cubic Sc12Ni6Te (Im-3)
functional: DFT (r2SCAN)
reflectance dip wavelength: 670 nm
reflectance at the dip minimum: 48 %

tetragonal Mg2NiAg (P4/mmm)
functional: DFT (r2SCAN)
reflectance dip wavelength: 570 nm
reflectance at the dip minimum: 55 %

monoclinic SrCu2Sn2 (C2/m)
functional: DFT (r2SCAN)
reflectance dip wavelength: 700 nm
reflectance at the dip minimum: 45 %

L10 AgAu
functional: DFT (r2SCAN)
reflectance dip wavelength: 460 nm
reflectance at the dip minimum: 39 %

BaAu4Ga2Al (R-3m)
functional: DFT (r2SCAN)
reflectance dip wavelength: 480 nm
reflectance at the dip minimum: 63 %

orthorhombic ordered Hf0.75Zr0.125Ti0.125 (Amm2)
functional: DFT (r2SCAN)
reflectance dip wavelength: 690 nm
reflectance at the dip minimum: 55 %

tetragonal Y3Rh5Ga2 (P4/mbm)
functional: DFT (r2SCAN)
reflectance dip wavelength: 410 nm
reflectance at the dip minimum: 36 %

orthorhombic Zr3Co2Ru (Cmmm)
functional: DFT (r2SCAN)
reflectance dip wavelength: 720 nm
reflectance at the dip minimum: 48 %